DFT results

Calculations on CaMgAu in P-62m with r2SCAN yield a density of states at the Fermi energy of 0.51 per eV per atom.
Calculations on Cs3Ag2PbBr9 in P-3m1 with r2SCAN+rVV10 yield a volume per atom of 33.5 Å^3/atom.
Calculations on a (100)-oriented Ag3In2(PO4)3 surface in C2/c (O-terminated, with O and O beneath, from the bulk band edges) with HSE06 yield a surface ionisation energy of 7.35 eV.
Calculations on SrCu6As4 in I4/mmm with r2SCAN yield an enthalpy of formation of -0.26 eV atom⁻¹.
With r2SCAN with spin–orbit coupling, we obtain for valence-band holes in ordered Mg0.75Zn0.25S in P-43m a thermoelectric power at room temperature and a carrier density of 1e+18 cm⁻³ of 666 μV/K, a thermoelectric power at room temperature and a carrier density of 1e+19 cm⁻³ of 469 μV/K, a thermoelectric power at room temperature and a carrier density of 1e+20 cm⁻³ of 278 μV/K and a thermoelectric power at room temperature and a carrier density of 1e+21 cm⁻³ of 117 μV/K.
With r2SCAN, we obtain for CaTiS3 in Pnma an energy spacing of the two uppermost valence bands of 0.03 eV.
With r2SCAN, we obtain for Hf6MnZn5 in Immm an electric field gradient V_zz at Mn of -0.80 ×10²¹ V/m², an EFG asymmetry (Mn) of 0.58, a magnitude of the Mn quadrupole coupling constant of 6.39 MHz and a Mn NQR frequency ν_NQR (highest line) of 1.81 MHz.
Calculations on CsHgScF6 in P312 with OFR2 (remark: doubtful) yield a directionally averaged hole effective mass (harmonic mean) of 6.383 m_e.